According to r²SCAN, In2BaO4 (P21/m) (at T = 600 K) has a median free path ℓ of the phonons that carry heat of 14 nm, a v_median of heat-carrying phonons of 2.4 km s⁻¹ and a median phonon scattering time for heat-carrying modes of 5.2 ps. At the r2SCAN+U level, CoTi2O10P2 (P21/c) (at T = 300 K) shows a median free path ℓ of the phonons that carry heat of 25 nm, a v_median of heat-carrying phonons of 3.5 km s⁻¹ and a median phonon scattering time for heat-carrying modes of 6.6 ps. According to r²SCAN, AlCuCa2O5 (Ima2) (at T = 300 K) has a median free path ℓ of the phonons that carry heat of 23 nm, a v_median of heat-carrying phonons of 3.9 km s⁻¹ and a median phonon scattering time for heat-carrying modes of 5.3 ps. At the r²SCAN level, V5Se4 (C2/m) (at T = 600 K) shows a median free path ℓ of the phonons that carry heat of 18 nm, a v_median of heat-carrying phonons of 2.6 km s⁻¹ and a median phonon scattering time for heat-carrying modes of 7.0 ps. At the r²SCAN level, Ga5AgS8 (P-42m) (at T = 300 K) shows a median free path ℓ of the phonons that carry heat of 31 nm, a v_median of heat-carrying phonons of 2.0 km s⁻¹ and a median phonon scattering time for heat-carrying modes of 13 ps. At the r2SCAN+rVV10 level, PdK2P2 (Cmcm) (at T = 300 K) shows a median free path ℓ of the phonons that carry heat of 11 nm, a v_median of heat-carrying phonons of 2.1 km s⁻¹ and a median phonon scattering time for heat-carrying modes of 5.3 ps. At the r²SCAN level, double perovskite NbGaCa2O6 (at T = 300 K) shows a median free path ℓ of the phonons that carry heat of 24 nm, a v_median of heat-carrying phonons of 3.8 km s⁻¹ and a median phonon scattering time for heat-carrying modes of 6.1 ps. At the r²SCAN level, GaCaSrGeN (P21/m) (at T = 300 K) shows a median free path ℓ of the phonons that carry heat of 35 nm, a v_median of heat-carrying phonons of 2.6 km s⁻¹ and a median phonon scattering time for heat-carrying modes of 12 ps.